Computed values

Calculations on PbSnI4 in C2/m with a calculation of effective masses (r2SCAN on HSE06+D3's structure, without spin-orbit coupling) yield a depth of the highest opposite-spin valence state below the valence band maximum of 0.00 eV.
Calculations on Ra2LuSbO6 in No. 225 with a calculation of effective masses (r2SCAN on HSE06's structure, without spin-orbit coupling) yield a depth of the highest opposite-spin valence state below the valence band maximum of 0.00 eV.
With a calculation of effective masses (r2SCAN on HSE06's structure, without spin-orbit coupling), we obtain for In2Zr(BO3)2 in No. 148 a depth of the highest opposite-spin valence state below the valence band maximum of 0.00 eV.